crystal  symmetry  functional  result
Al6C3N2  R-3m  MACE-MPA-0 (machine-learned potential)  conventional cell volume (hexagonal axes) 380.6 Å³; number of atoms in the cell 33
Ga2Ru3As5  I-43m  r2SCAN+rVV10  conventional cell volume 646.0 Å³; number of formula units Z 4
AgMg5Y  Cmcm  DFT (r2SCAN)  conventional cell volume 638.7 Å³; number of atoms in the cell 28
Sr5Ge7  P-62m  DFT (r2SCAN)  conventional cell volume 328.9 Å³; number of atoms in the cell 12